## ZrAgF₆ in P1̄
DFT-r2SCAN results
net magnetic moment μ: 0.00 μB/atom

## GaGeI₃ in Cmcm
r²SCAN+rVV10 results
E_form: -0.28 eV/atom

## BiPd₃(010) slab in Pmma, outermost layer half a layer of PdBi, subsurface 2 Pd
DFT-r2SCAN results
γ_surf: 1.22 J/m²

## MnAl12 in Im-3, (310) surface
DFT-r2SCAN results
E_ads(Cl) from r2SCAN: -1.718 eV